First-principles data

Task: estimate the PBE+D3(BJ) result for WMoS2Se2 (space group No. 187).
Answer: volume of the conventional unit cell 111.2 Å³ and number of atoms in the cell 6

Q: What does r2SCAN+D3(BJ) give for Sr4OSe3 (space group No. 123)?
A: The unit cell volume (8 atoms) is 219.8 Å³.